Simulation summary

## LaTiRh (P4/nmm)
r2SCAN results
main component Vzz of the EFG tensor at La: 1.35 ×10²¹ V/m²
quadrupole asymmetry parameter for lanthanum: 0.00
La quadrupolar coupling constant CQ (absolute value): 6.75 MHz
highest ν_NQR(La): 1.45 MHz
main component Vzz of the EFG tensor at Ti: 3.39 ×10²¹ V/m²
quadrupole asymmetry parameter for titanium: 0.00

## tetragonal Au2PdNi (P4/mmm)
r2SCAN results
unscreened intraband plasma energy: 3.96 eV
minimum unscreened plasma energy over polarizations: 3.28 eV
negative of the ratio of the real to the imaginary part of the permittivity at 633 nm: 0.61
fraction of incident sunlight absorbed by an opaque specimen: 32 %
fraction of daylight transmitted by a 10-nm-thick film: 27 %
width of the energy range where the principal components of Re ε differ in sign: 0.00 eV

## monoclinic VTaNaO5 (C2/c)
r²SCAN+U results
absolute local spin moment on V including SOC: 0.72 μB

## monoclinic Os3Eu2B5 (C2)
r2SCAN results
(ρλ)_max (worst transport axis): 50.3 ×10⁻¹⁶ Ω m²